La₂PdSn₃ [Cm] was studied in r²SCAN, where its stiffness coefficient c44 equals 38.1 GPa, its stiffness coefficient c55 equals 21.6 GPa, its stiffness coefficient c66 equals 29.2 GPa, its stiffness coefficient c15 equals -0.8 GPa, its stiffness coefficient c25 equals 10.3 GPa and its stiffness coefficient c35 equals -4.6 GPa.
Within r²SCAN, SiSn₆Ti₁₀ [P3̄1m] is found to have a stiffness coefficient c11 of 223 GPa, a stiffness coefficient c12 of 89.7 GPa, a stiffness coefficient c13 of 53.0 GPa, a stiffness coefficient c33 of 219 GPa, a stiffness coefficient c44 of 65.4 GPa and a stiffness coefficient c15 of 19.9 GPa.
Within r²SCAN, AlCa₂InO₅ [Cmc2₁] is found to have a stiffness coefficient c11 of 252 GPa, a stiffness coefficient c12 of 95.4 GPa, a stiffness coefficient c13 of 31.2 GPa, a stiffness coefficient c22 of 275 GPa, a stiffness coefficient c23 of 110 GPa and a stiffness coefficient c33 of 104 GPa.
SrB5O7F3 [Cmc21] was studied in r²SCAN, where its stiffness coefficient c44 equals 13.5 GPa, its stiffness coefficient c55 equals 97.1 GPa and its stiffness coefficient c66 equals 12.8 GPa.